Computed values

crystal; symmetry; functional; cell volume (Z = 1) [Å³]
BaLaBiTe; No. 123; DFT-r2SCAN; 160.1